Calculated properties

- rhombohedral Al2O3(0001)/rhombohedral RbNdS2(10-14) heterointerface, fit 2: r2SCAN+rVV10 with HSE06 band edges (remark: 4f levels left out) valence offset (film less substrate) -2.44 eV, conduction offset (film less substrate) 2.68 eV
- cubic ZrO2(111)/cubic Ge(111) heterointerface: r2SCAN+rVV10 with HSE06 band edges valence offset (film less substrate) -3.53 eV, conduction offset (film less substrate) 0.80 eV; vs experimental value: the interface of Ge with ZrO2: valence band offset 3.36 eV (Ge's edge is the higher, PLD film, XPS), conduction band offset 1.79 eV (ZrO2's edge is the higher, PLD film, XPS)
- orthorhombic ScAlO3(100)/orthorhombic BaTiO3(010) heterointerface: r2SCAN+rVV10 with HSE06 band edges valence offset (film less substrate) -0.39 eV, conduction offset (film less substrate) 2.63 eV
- orthorhombic RuAs2(010)/cubic AlP(110) heterointerface: r2SCAN+rVV10 with HSE06 band edges valence offset (film less substrate) 0.13 eV, conduction offset (film less substrate) -1.13 eV
- cubic KCl(110)/hexagonal InN(11-20) heterointerface: r2SCAN+rVV10 with HSE06 band edges valence offset (film less substrate) -2.63 eV, conduction offset (film less substrate) 3.28 eV
- Fm-3m NaCl(100) on Pbca ZnSb(100): r2SCAN+rVV10 with HSE06 band edges valence offset (film less substrate) -2.89 eV, conduction offset (film less substrate) 3.13 eV
- tetragonal Ga2AsP(100) [zincblende (110)]/tetragonal AlInP2(112) [zincblende (110)] heterointerface, fit 3: r2SCAN+rVV10 with dielectric-dependent hybrid r2SCAN band edges (remark: not checked against measurements) valence offset (film less substrate) 0.52 eV, conduction offset (film less substrate) -0.01 eV
- cubic SiGe(110)/tetragonal Mg2NF(101) heterointerface: r2SCAN+rVV10 with HSE06 band edges valence offset (film less substrate) 1.40 eV, conduction offset (film less substrate) -1.26 eV